Compound, Symmetry, Functional, Result
ZnAl2Te4 (zinc aluminum telluride), #82, r2SCAN+rVV10, unit cell volume (14 atoms) 428.0 Å³; volume per atom 30.57 Å³
GeCl3F3Si, #12, rVV10, cell volume V 730.0 Å³; number of formula units Z 4
MgAlPS, #160, DFT (r2SCAN), cell volume V (hexagonal axes) 258.1 Å³; number of atoms in the cell 12
lanthanum actinium gold antimonide La2AcAu3Sb4, #122, r2SCAN+rVV10, unit cell volume (Z = 4) 1074 Å³
MgTiAuZn intermetallic, #216, DFT-LDA, unit-cell volume 249.0 Å³; number of formula units Z 4
MoSSe, #187, PBE+D3(BJ), unit cell volume (6 atoms) 110.6 Å³
barium lanthanum oxide BaLa2O4, #63, PET-MAD-S 1.6 (machine-learned potential), volume of the conventional unit cell (Z = 4) 512.5 Å³; volume per atom 18.30 Å³
Ca6AgIn, P-6m2, DFT (r2SCAN), volume of the conventional unit cell (Z = 1) 261.5 Å³
WTaMoRu intermetallic, #99, MS0, volume of the conventional unit cell (Z = 1) 62.20 Å³
Sn3GeO8, #148, rigid-ion Morse (force field), unit cell volume (hexagonal axes) 379.2 Å³; number of formula units Z 3
HfNb2CN2, #107, DFT (PBEsol), cell volume V (12 atoms) 132.7 Å³
scandium indium nitride ScIn4N5, #8, DFT (PBEsol), unit-cell volume (20 atoms) 304.2 Å³
iron platinum palladium antimonide FePt4PdSb, #123, DFT (r2SCAN), unit-cell volume (Z = 1) 116.3 Å³
TiSi (titanium monosilicide), #65, DFT (PBEsol), cell volume V 56.45 Å³; number of atoms in the cell 4
Hg3(BO3)2 (mercury(II) orthoborate), #167, r2SCANh, "unit cell volume (hexagonal axes, Z = 6) 916.7 Å³; volume per atom 13.89 Å³"
body-centered cubic silver, -, optB88-vdW, cell volume V 35.90 Å³; number of atoms in the cell 2